We ran r²SCAN on CoMg$_{2}$Ge (P6$_{3}$/mmc, No. 194) and found that its energy above the ground-state hull is 139 meV atom⁻¹, its cohesive energy (E$_{coh}$) is 3.13 eV/atom, its density of states at the Fermi energy is 0.27 per eV per atom, its unenhanced Sommerfeld coefficient γ is 2.56 mJ/(mol K²) and its density is 4.62 g/cc. When ZnAg$_{4}$Ca (Pmma, No. 51) is calculated with r²SCAN, the energy above the ground-state hull is 68 meV atom⁻¹, the cohesive energy (E$_{coh}$) is 2.63 eV/atom, the density of states at the Fermi energy is 0.38 per eV per atom, the unenhanced Sommerfeld coefficient γ is 5.28 mJ/(mol K²) and the density is 7.57 g/cc. We ran r²SCAN on Zn$_{4}$Sr$_{3}$Si$_{2}$ (C2/m, No. 12) and found that its energy above the ground-state hull is 25 meV atom⁻¹, its cohesive energy (E$_{coh}$) is 2.69 eV/atom, its density of states at the Fermi energy is 0.48 per eV per atom, its unenhanced Sommerfeld coefficient γ is 10.17 mJ/(mol K²) and its density is 4.42 g/cc. When Ti$_{3}$PdNa$_{4}$S$_{8}$ (Pm, No. 6) is calculated with r²SCAN, the energy above the ground-state hull is 58 meV atom⁻¹, the cohesive energy (E$_{coh}$) is 4.25 eV/atom, the density of states at the Fermi energy is 0.19 per eV per atom, the unenhanced Sommerfeld coefficient γ is 7.2 mJ/(mol K²) and the density is 3.36 g/cc. When La2Ni4GeSi3 (P-4m2) is calculated with r²SCAN, the energy above the ground-state hull is 28 meV atom⁻¹, the cohesive energy (E$_{coh}$) is 5.18 eV/atom, the density of states at the Fermi energy is 0.64 per eV per atom, the unenhanced Sommerfeld coefficient γ is 15.0 mJ/(mol K²) and the density is 6.81 g/cc. We ran r²SCAN on Au2AlSn2 (Cmc21) and found that its energy above the ground-state hull is 83 meV atom⁻¹, its cohesive energy (E$_{coh}$) is 3.54 eV/atom, its density of states at the Fermi energy is 0.27 per eV per atom, its unenhanced Sommerfeld coefficient γ is 3.10 mJ/(mol K²), its density is 9.13 g/cc and its spin-orbit-corrected formation energy per atom is -0.163 eV/atom. We ran r²SCAN on MgLa$_{14}$Ca (P4/mmm, No. 123) and found that its energy above the ground-state hull is 17 meV atom⁻¹, its cohesive energy (E$_{coh}$) is 3.68 eV/atom, its density of states at the Fermi energy is 0.85 per eV per atom, its unenhanced Sommerfeld coefficient γ is 32.0 mJ/(mol K²) and its density is 5.51 g/cc. We ran r²SCAN on La2Y6Mg (Pnnm) and found that its energy above the ground-state hull is 94 meV atom⁻¹, its cohesive energy (E$_{coh}$) is 3.75 eV/atom, its density of states at the Fermi energy is 1.03 per eV per atom, its unenhanced Sommerfeld coefficient γ is 21.96 mJ/(mol K²) and its density is 4.68 g/cc. We ran r²SCAN on ordered Ba$_{2}$Sn$_{0.5}$Ge$_{0.5}$ (C2/c, No. 15) and found that its energy above the ground-state hull is 82 meV atom⁻¹, its cohesive energy (E$_{coh}$) is 3.17 eV/atom, its density of states at the Fermi energy is 0.35 per eV per atom, its unenhanced Sommerfeld coefficient γ is 2.52 mJ/(mol K²), its density is 4.55 g/cc and its spin-orbit-corrected formation energy per atom is -0.624 eV/atom. When VCr3 (Immm) is calculated with r²SCAN, the energy above the ground-state hull is 31 meV atom⁻¹, the cohesive energy (E$_{coh}$) is 3.75 eV/atom, the density of states at the Fermi energy is 0.64 per eV per atom, the unenhanced Sommerfeld coefficient γ is 6.04 mJ/(mol K²) and the density is 6.66 g/cc. We ran r²SCAN on CoFeP (Pnma, No. 62) and found that its energy above the ground-state hull is 0.0 meV atom⁻¹, its cohesive energy (E$_{coh}$) is 4.69 eV/atom, its density of states at the Fermi energy is 0.25 per eV per atom, its unenhanced Sommerfeld coefficient γ is 1.77 mJ/(mol K²) and its density is 7.50 g/cc. We ran r²SCAN+rVV10 on TcCu$_{2}$RbBr$_{8}$ (C2/m, No. 12) and found that its energy above the ground-state hull is 79 meV atom⁻¹, its cohesive energy (E$_{coh}$) is 3.00 eV/atom, its density of states at the Fermi energy is 0.49 per eV per atom, its unenhanced Sommerfeld coefficient γ is 13.9 mJ/(mol K²) and its density is 4.48 g/cc. When LaFe2GeP (I4mm) is calculated with r²SCAN, the energy above the ground-state hull is 110 meV atom⁻¹, the cohesive energy (E$_{coh}$) is 4.76 eV/atom, the density of states at the Fermi energy is 0.31 per eV per atom, the unenhanced Sommerfeld coefficient γ is 3.65 mJ/(mol K²) and the density is 6.78 g/cc. When SnPt$_{5}$Sc$_{6}$ (P2/m, No. 10) is calculated with r²SCAN, the energy above the ground-state hull is 57 meV atom⁻¹, the cohesive energy (E$_{coh}$) is 5.82 eV/atom, the density of states at the Fermi energy is 0.51 per eV per atom, the unenhanced Sommerfeld coefficient γ is 14.4 mJ/(mol K²), the density is 10.22 g/cc and the spin-orbit-corrected formation energy per atom is -1.149 eV/atom. We ran r²SCAN on ZrTa6C3S6 (C2/m) and found that its energy above the ground-state hull is 29 meV atom⁻¹, its cohesive energy (E$_{coh}$) is 7.00 eV/atom, its density of states at the Fermi energy is 0.33 per eV per atom, its unenhanced Sommerfeld coefficient γ is 12.5 mJ/(mol K²), its density is 9.12 g/cc and its spin-orbit-corrected formation energy per atom is -1.123 eV/atom. When In$_{2}$PtCoLa$_{6}$ (P$\bar{1}$, No. 2) is calculated with r²SCAN, the energy above the ground-state hull is 98 meV atom⁻¹, the cohesive energy (E$_{coh}$) is 4.37 eV/atom, the density of states at the Fermi energy is 0.74 per eV per atom, the unenhanced Sommerfeld coefficient γ is 17.4 mJ/(mol K²), the density is 6.68 g/cc and the spin-orbit-corrected formation energy per atom is -0.481 eV/atom.